First-principles data

CdMg₃Te₄ (space group #38) was studied in DFT-PBEsol, where its conventional cell volume equals 563.2 Å³ and its number of formula units Z equals 2.

CuAlGeSe₄ (space group #82) was studied in DFT (r2SCAN), where its conventional cell volume equals 327.3 Å³ and its number of formula units Z equals 2.